DFT results

## V₄Cd₅O₁₂ (vanadium cadmium oxide) (C2/c, No. 15)
DFT (r2SCAN) results
atomic volume: 12.4 Å³ per atom

## Th₂NpN₅ (thorium neptunium nitride) (C2/c, No. 15)
r2SCAN shifted to the HSE06 gap results
n(589 nm) at 40° from the a axis: 3.34
n_b(589 nm): 3.34
n(589 nm) at 19° from c: 3.41

## MgRh2PtB (P4/mmm), neutral Rh-on-Mg antisite, 30-atom cell
optB88-vdW results
density of states N(E) averaged over approximately E_F ± 0.4 eV: 0.757 states/eV per atom

## Nb-Mo-Fe compound NbMo₂Fe₉ (R-3m, No. 166)
DFT (r2SCAN) results
electric field gradient (EFG) V_zz at niobium nuclei: 7.62 ×10²¹ V/m²
Nb quadrupolar asymmetry parameter η_Q: 0.00
magnitude of C_Q(Nb): 59.0 MHz
position of the highest-frequency peak in the niobium NQR spectrum: 9.83 MHz
electric field gradient (EFG) V_zz at molybdenum nuclei: 3.52 ×10²¹ V/m²
Mo quadrupolar asymmetry parameter η_Q: 0.00